Calculated properties

crystal  method  total magnetic moment per atom [μB per atom]
anhydrous copper nitroprusside (CuFeON(CN)$_5$)  r²SCAN  0.0